Simulation summary

Q: What does r²SCAN give for BaZnSn₂ [P4/nmm]?
A: The unit cell volume (Z = 2) is 245.8 Å³.

Task: estimate the PET-OMat-S (machine-learned potential) result for CrMo₂Au₁₂ [I4/m].
Answer: conventional cell volume 520.1 Å³ and number of formula units Z 2

Q: What does r²SCAN+rVV10 give for RbOH·2H₂O [P4mm]?
A: The unit cell volume (Z = 1) is 85.41 Å³.

Q: What does r²SCAN give for NaLi₂AgO₂ [Ibam]?
A: The unit cell volume (Z = 4) is 276.0 Å³.

Task: estimate the PET-OMat-S (machine-learned potential) result for Ni₃Ga₂Se₂ [R3̄m].
Answer: unit cell volume (hexagonal axes, Z = 3) 329.7 Å³

Q: What does r²SCAN+U give for C-type ferric metaphosphate?
A: The unit cell volume is 1913 Å³, the number of atoms in the cell is 156 and the volume per atom is 12.26 Å³.

Task: estimate the GGA-PBEsol result for Cs₄UO₅ [I4].
Answer: unit-cell volume 471.0 Å³ and number of formula units Z 2

Q: What does DFT-LDA give for TlNiS [I4₁/a]?
A: The unit cell volume (Z = 16) is 850.1 Å³.

Task: estimate the SevenNet-l3i5 (machine-learned potential) result for CoMo₃ [Immm].
Answer: conventional cell volume (Z = 2) 117.4 Å³ and volume per atom 14.68 Å³

Q: What does r²SCAN give for Y2Co12As7 [P-6]?
A: The conventional cell volume (Z = 1) is 279.5 Å³.

Task: estimate the r²SCAN+rVV10 result for CaP₃NOF₁₈ [P3].
Answer: cell volume V (Z = 1) 314.4 Å³ and volume per atom 13.10 Å³

Q: What does MACE-MPA-0 (machine-learned potential) give for RbBaSrO6I [R3]?
A: The unit-cell volume (hexagonal axes) is 573.7 Å³ and the number of formula units Z is 3.

Task: estimate the r²SCAN result for Al₃BP₄ [Amm2].
Answer: unit cell volume (16 atoms) 292.4 Å³

Task: estimate the DFT-LDA result for rhombohedral germanium(II) telluride.
Answer: unit cell volume (hexagonal axes, 6 atoms) 156.2 Å³

Q: What does PET-MAD-S 1.6 (machine-learned potential) give for AlPb [P4/mmm]?
A: The unit cell volume is 48.58 Å³ and the number of atoms in the cell is 2.

Q: What does r²SCAN give for bismuth oxyselenide (Bi₂O₂Se) [I4/mmm]?
A: The volume of the conventional unit cell is 186.2 Å³ and the number of formula units Z is 2.

Task: estimate the GGA-PBEsol result for rock-salt KCl [Fm-3m].
Answer: cell volume V (8 atoms) 243.8 Å³ and volume per atom 30.48 Å³

Task: estimate the r²SCAN result for Li16Ca6Pd7 [Fm-3m].
Answer: volume of the unit cell 2188 Å³ and number of formula units Z 4

Task: estimate the r²SCAN result for Ta3CoB5 [R32].
Answer: unit cell volume (hexagonal axes) 265.4 Å³, number of atoms in the cell 27 and volume per atom 9.830 Å³

Q: What does r²SCAN give for BaSr2AlO [P4/mmm]?
A: The conventional cell volume (5 atoms) is 146.3 Å³.

Q: What does GGA-PBEsol give for Cd₃Mn₃S₂Se₄ [P3̄m1] (remark: not the ground state)?
A: The volume of the conventional unit cell (12 atoms) is 233.5 Å³.

Task: estimate the r²SCAN result for RbLaF₄ [Pnma].
Answer: unit cell volume 402.5 Å³ and number of atoms in the cell 24

Q: What does r²SCAN give for TiMoC [R3m]?
A: The conventional cell volume (hexagonal axes) is 114.6 Å³ and the number of formula units Z is 3.

Task: estimate the PET-MAD-S 1.6 (machine-learned potential) result for In4PAs3 [Cm].
Answer: unit cell volume 886.6 Å³ and number of formula units Z 4